Calculated properties

According to r²SCAN, Mn₄Fe₃Ga₂ (space group P1̄, triclinic) has an elastic constant (C45) of -5.5 GPa, an elastic constant (C46) of 18.9 GPa and an elastic constant (C56) of 28.4 GPa.

According to r²SCAN, TiMo₃As₄ (space group Pm, monoclinic) has an elastic constant (C46) of -1.3 GPa.

According to r²SCAN, Sc3CoRuGa4 (space group P-6) has an elastic constant (C11) of 199 GPa, an elastic constant (C12) of 76.2 GPa, an elastic constant (C13) of 81.9 GPa, an elastic constant (C33) of 150 GPa and an elastic constant (C44) of 76.1 GPa.

According to r²SCAN, Ti13S24 (space group P-1) has an elastic constant (C11) of 89.1 GPa, an elastic constant (C12) of 30.3 GPa, an elastic constant (C13) of 28.9 GPa, an elastic constant (C22) of 99.9 GPa, an elastic constant (C23) of 29.3 GPa and an elastic constant (C33) of 108 GPa.